Simulation summary

## C4H20Cl6Ir2O6 (P-1, #2), under an applied pressure of 4 GPa
rVV10 results
remark: doubtful
electron effective mass: 2.44 electron masses